First-principles data

monoclinic Ge1 Sc2 Te4 [C2/m] by r²SCAN with spin–orbit coupling (remark: The undoped crystal's own electrons and holes change the coefficient by 10 μV/K or more up to 10¹⁹ per cm³ at 600 K and up to 10²⁰ at 900 K, and the second set's often at heavier doping and lower temperature too. Those values, of which some even have their sign reversed, hang on the gap, and on giving electrons and holes the same relaxation time. r2SCAN usually makes a gap too narrow. HSE06 gives these bands a gap of 0.66 eV) → intrinsic carrier density at 300 K 1.9e+16 cm⁻³, intrinsic carrier density at 600 K 2.2e+18 cm⁻³, intrinsic carrier density at 900 K 1.5e+19 cm⁻³
rhombohedral Ag1 Rh1 S2 [R-3m] by HSE06 with spin–orbit coupling → intrinsic carrier density at 900 K 1.3e+16 cm⁻³